Computed values

We ran OFR2 on ZnAlPTe [R3m] and found that its heat of formation is -0.50 eV atom⁻¹. When I-42d CdSnP2(110) on Pnma LaInO3(100) is calculated with r2SCAN+rVV10, the W_sep is 1.21 J m⁻², the shortest nearest-neighbor distance across the interface is 2.08 Å and the potential step due to the interface dipole is 0.798 eV. When Eu5Re2O12 [C2/m] is calculated with r2SCAN, the Vzz(Re) is -30.4 ×10²¹ V/m², the EFG asymmetry (Re) is 0.58, the Re quadrupolar coupling constant CQ (absolute value) is 1424 MHz and the highest NQR transition frequency for Re is 403 MHz. When K₂Cu₃CdF₁₂ [R-3m] is calculated with HSE06, the calculated Eg (one spin channel) is 2.23 eV. We ran r2SCAN+rVV10 on NbSeS [P-3m1] and found that its μ0M is 0.15 T and its spin polarization at the Fermi level is -65 %. We ran r2SCAN on BaSrZnP₂ [Cmc2₁] and found that its one-dimensional root-mean-square displacement of barium at 0 K is 4.1 pm and its one-dimensional root-mean-square displacement of barium at 300 K is 10.7 pm. When Rb3Na2ScF9 [P-3m1] is calculated with r2SCAN, the Vzz(Na) is -0.21 ×10²¹ V/m², the EFG asymmetry (Na) is 0.00, the Na quadrupolar coupling constant CQ (absolute value) is 0.537 MHz, the highest NQR transition frequency for Na is 0.268 MHz, the Vzz(Sc) is -0.19 ×10²¹ V/m² and the EFG asymmetry (Sc) is 0.00. We ran r2SCAN+rVV10 on SrIn₂Se₂S₂ [Cccm] and found that its In 5s orbital occupancy per atom is 1.0, its occupied In 5s band center relative to the valence band maximum is -5.57 eV, its In 5p orbital occupancy per atom is 1.6, its Se 4p orbital occupancy per atom is 4.8, its occupied Se 4p band center relative to the valence band maximum is -1.61 eV and its S 3p orbital occupancy per atom is 4.9. We ran WC on Ge₂TeS₃ [C2] (uniaxially strained by -1% along [010]) and found that its me* is 0.76 m₀. We ran r2SCAN on monoclinic strontium monoaluminate (-0.5% biaxial strain parallel to (100)) and found that its distance from O to its farthest first-shell neighbor is 1.769 Å and its out-of-plane strain ε⊥ for the (100) orientation is 0.385 %. We ran HSE06+SOC on negative charge carriers (e⁻) in alpha-hafnium oxyphosphate [C2/m] and found that its Seebeck coefficient at 300 K and a carrier concentration of 1e+18 cm⁻³ is -634 uV/K, its Seebeck coefficient at 300 K and a carrier concentration of 1e+19 cm⁻³ is -435 uV/K, its Seebeck coefficient at 300 K and a carrier concentration of 1e+20 cm⁻³ is -239 uV/K and its Seebeck coefficient at 300 K and a carrier concentration of 1e+21 cm⁻³ is -56 uV/K. When La2Rh3Sn [R-3m] is calculated with r2SCAN, the Vzz(La) is 8.37 ×10²¹ V/m², the EFG asymmetry (La) is 0.00, the La quadrupolar coupling constant CQ (absolute value) is 41.7 MHz, the highest NQR transition frequency for La is 8.93 MHz, the Vzz(Rh) is 9.04 ×10²¹ V/m² and the EFG asymmetry (Rh) is 0.56.